DFT results

Hf₂B₂N [R-3m, No. 166] was studied in DFT (r2SCAN), where its calculated density equals 12.32 g/cm^3, its formation energy with respect to competing phases equals 19 meV atom⁻¹, its cohesive energy per atom equals 7.37 eV atom⁻¹ and its density of states at the Fermi energy equals 0.13 per eV per atom.

HgCaSrF₆ [Imm2, No. 44] was studied in DFT-PBEsol, where its orientationally averaged electronic relative permittivity εr,∞ equals 2.715 and its mean long-wavelength refractive index equals 1.648.